1. NaCl-type CdSe: optB88-vdW unit cell volume (Z = 4) 191.7 Å³
2. Li$_4$Se$_3$S (P3m1, no. 156): DFT-HSE06 unit cell volume 148.6 Å³, number of formula units Z 1, volume per atom 18.58 Å³
3. NbRu3 (P63/mmc): DFT-r2SCAN unit cell volume (8 atoms) 116.2 Å³
4. VPtS$_2$Se$_2$ (C2/m, no. 12): rVV10 unit cell volume (Z = 4) 483.2 Å³
5. CaCr$_2$Bi$_2$ (P$\bar{3}$m1, no. 164): DFT-r2SCAN cell volume (5 atoms) 140.4 Å³
6. cubic SrCl$_2$: DFT (LDA) conventional cell volume (12 atoms) 314.5 Å³
7. CsYMnCl$_6$ (P$\bar{3}$1c, no. 163): DFT-r2SCAN unit-cell volume (18 atoms) 614.5 Å³
8. Sc$_2$BiAlO$_6$ (R3, no. 146): DFT-r2SCAN cell volume (hexagonal axes) 347.5 Å³, number of atoms in the cell 30, volume per atom 11.58 Å³
9. Ti$_3$W$_2$O$_{12}$ (Pbcn, no. 60): DFT-HSE06 unit cell volume (68 atoms) 1117 Å³, volume per atom 16.42 Å³
10. Mg$_2$Rh$_2$Al (I4/mmm, no. 139): DFT-r2SCAN cell volume V (Z = 2) 153.8 Å³, volume per atom 15.38 Å³
11. PbSnO$_3$ (Cmcm, no. 63): DFT-r2SCAN cell volume 282.0 Å³, number of formula units Z 4, volume per atom 14.10 Å³
12. Ti$_2$Si$_2$O$_7$ (C2/m, no. 12): r2SCANh unit cell volume (Z = 2) 241.3 Å³